Simulation summary

- SnAg5Mg3 [P63/mcm, #193]: r²SCAN ε″ (interband, 3 eV) 6.8, ε″ (interband, 5 eV) 2.4
- InCa3O [P63/mmc, #194]: r²SCAN ε″ (interband, 3 eV) 5.5, ε″ (interband, 5 eV) 5.0
- VFr2I6 [R-3m, #166]: r2SCAN+U+rVV10 ε″ (interband, 0.5 eV) 3.0, ε″ (interband, 0.75 eV) 0.95, ε″ (interband, 1 eV) 0.35, ε″ (interband, 1.25 eV) 0.97, ε″ (interband, 1.5 eV) 0.99, ε″ (interband, 2 eV) 0.59
- SnZr2N [R-3m, #166]: r²SCAN ε″ (interband, 3 eV) 13, ε″ (interband, 5 eV) 6.9
- YScZnGa [F-43m]: r²SCAN ε″ (interband, 3 eV) 18, ε″ (interband, 5 eV) 8.8
- Zr8C3O2 [C2/m, #12]: r²SCAN ε″ (interband, 3 eV) 11, ε″ (interband, 5 eV) 8.7
- ScBa5S6 [C2/m, #12]: r2SCAN+rVV10 ε″ (interband, 3 eV) 0.70, ε″ (interband, 5 eV) 4.0
- Sc2TiCo3 [Cmmm]: r²SCAN ε″ (interband, 0.5 eV) 12, ε″ (interband, 0.75 eV) 6.5, ε″ (interband, 1 eV) 11, ε″ (interband, 1.25 eV) 14, ε″ (interband, 1.5 eV) 15, ε″ (interband, 2 eV) 18
- SnTi4C2 [R-3m, #166]: r²SCAN ε″ (interband, 3 eV) 17, ε″ (interband, 5 eV) 8.8
- NbYLa [P4/nmm, #129]: r²SCAN ε″ (interband, 0.5 eV) 71, ε″ (interband, 0.75 eV) 53, ε″ (interband, 1 eV) 46, ε″ (interband, 1.25 eV) 38, ε″ (interband, 1.5 eV) 30, ε″ (interband, 2 eV) 21
- wurtzite BiIn: r2SCAN+rVV10 ε″ (interband, 0.5 eV) 5.3, ε″ (interband, 0.75 eV) 5.2, ε″ (interband, 1 eV) 7.8, ε″ (interband, 1.25 eV) 9.9, ε″ (interband, 1.5 eV) 9.8, ε″ (interband, 2 eV) 20
- Sc3Pt2Ga3 [P-62m]: r²SCAN ε″ (interband, 3 eV) 13, ε″ (interband, 5 eV) 8.6